{"formula": "CuCdGaS3 (copper cadmium gallium sulfide)", "sg": "Cm", "case": "S vacancy (V_S), site 2a at 0.51 0 0.23, in the growth that favours it most", "xc": "r2SCAN with HSE06 band edges", "formation energy with Fermi level at valence band top (charge +2) [eV]": 1.19, "formation energy with Fermi level at valence band top (charge 0) [eV]": 1.48, "formation energy with Fermi level at valence band top (charge -1) [eV]": 3.15, "formation energy with Fermi level at valence band top (charge -2) [eV]": 4.85}
{"formula": "CdAg2SiTe4", "sg": "I-42m", "case": "Sm-on-Cd substitution (Sm_Cd), in the growth that favours it most", "xc": "r2SCAN+rVV10 with HSE06 band edges", "formation energy with Fermi level at valence band top (charge +1) [eV]": 1.05, "formation energy with Fermi level at valence band top (charge 0) [eV]": 2.15}